Formula & Functional & n-SBH [eV] \\
\hline
In(101) bonded to Ga$_{2}$O$_{3}$(11$\bar{2}$0) (corundum structure) & r2SCAN+rVV10 with HSE06 band edges & 0.39 \\